Calculated properties

Task: estimate the r²SCAN result for Rh2GaAl [P4/mmm].
Answer: energy above hull 2 meV/atom, cohesive energy 5.27 eV/atom, states at Fermi level 0.27 per eV per atom, unenhanced Sommerfeld coefficient 2.52 mJ/(mol K²) and density 9.41 g/cm³

Q: What does r²SCAN give for Y5ZnAl4 [P4/mmm]?
A: The energy above hull is 26 meV/atom, the cohesive energy is 4.08 eV/atom, the states at Fermi level is 0.40 per eV per atom, the unenhanced Sommerfeld coefficient is 9.3 mJ/(mol K²) and the density is 4.41 g/cm³.

Task: estimate the r²SCAN result for La2CuSi [P2_1/m, #11].
Answer: energy above hull 42 meV/atom, cohesive energy 4.60 eV/atom, states at Fermi level 0.81 per eV per atom, unenhanced Sommerfeld coefficient 7.60 mJ/(mol K²) and density 5.94 g/cm³

Task: estimate the r²SCAN result for Pr2Cu2Cd [C2/m, #12].
Answer: energy above hull 3 meV/atom, states at Fermi level 0.80 per eV per atom, unenhanced Sommerfeld coefficient 9.45 mJ/(mol K²) and density 7.39 g/cm³

Q: What does r²SCAN give for La2PtZn [Amm2, #38]?
A: The energy above hull is 37 meV/atom, the cohesive energy is 4.53 eV/atom, the states at Fermi level is 0.77 per eV per atom, the unenhanced Sommerfeld coefficient is 7.28 mJ/(mol K²), the density is 8.48 g/cm³ and the formation energy with spin-orbit coupling is -0.767 eV/atom.

Q: What does r²SCAN give for MgRhGa [P-6m2, #187]?
A: The energy above hull is 64 meV/atom, the cohesive energy is 3.88 eV/atom, the states at Fermi level is 0.31 per eV per atom, the unenhanced Sommerfeld coefficient is 2.22 mJ/(mol K²) and the density is 6.90 g/cm³.

Q: What does r²SCAN give for SrIrCu2 [R3m, #160]?
A: The energy above hull is 89 meV/atom, the cohesive energy is 4.27 eV/atom, the states at Fermi level is 0.43 per eV per atom, the unenhanced Sommerfeld coefficient is 4.08 mJ/(mol K²), the density is 8.24 g/cm³ and the formation energy with spin-orbit coupling is -0.091 eV/atom.

Task: estimate the r²SCAN result for La6CoIr2Au [R3, #146].
Answer: energy above hull 110 meV/atom, cohesive energy 5.10 eV/atom, states at Fermi level 0.71 per eV per atom, unenhanced Sommerfeld coefficient 16.8 mJ/(mol K²), density 8.04 g/cm³ and formation energy with spin-orbit coupling -0.491 eV/atom

Q: What does r2SCAN+rVV10 give for Ba3Sn4Bi4 [Immm, #71]?
A: The energy above hull is 81 meV/atom, the cohesive energy is 3.36 eV/atom, the states at Fermi level is 0.37 per eV per atom, the unenhanced Sommerfeld coefficient is 9.7 mJ/(mol K²), the density is 7.17 g/cm³ and the formation energy with spin-orbit coupling is -0.553 eV/atom.

Q: What does r²SCAN give for TaVPd14 [P4/mmm, #123]?
A: The energy above hull is 31 meV/atom, the cohesive energy is 4.62 eV/atom, the states at Fermi level is 0.92 per eV per atom, the unenhanced Sommerfeld coefficient is 34.6 mJ/(mol K²), the density is 11.98 g/cm³ and the formation energy with spin-orbit coupling is -0.241 eV/atom.

Q: What does r²SCAN give for YAlGe [Cmcm]?
A: The energy above hull is 0.0 meV/atom, the cohesive energy is 4.59 eV/atom, the states at Fermi level is 0.26 per eV per atom, the unenhanced Sommerfeld coefficient is 1.86 mJ/(mol K²) and the density is 5.15 g/cm³.

Q: What does r²SCAN give for Sc2FeIr5B2 [P4/mbm, #127]?
A: The energy above hull is 0.0 meV/atom, the cohesive energy is 6.89 eV/atom, the states at Fermi level is 0.24 per eV per atom, the unenhanced Sommerfeld coefficient is 5.7 mJ/(mol K²), the density is 14.11 g/cm³ and the formation energy with spin-orbit coupling is -0.795 eV/atom.